PET-OMat-S (machine-learned potential) gives rhombohedral LiGeP (R3m, rhombohedral) a shear modulus (VRH average) of 32.85 GPa, a polycrystalline Young's modulus (Hill) of 74.93 GPa, a C11 of 112.2 GPa, a C12 of 18.55 GPa, a C13 of 6.53 GPa and a C33 of 51.05 GPa.
r2SCAN+rVV10 gives orthorhombic BiBa7Se5 (Cmcm, orthorhombic) a B_0 of 34 GPa.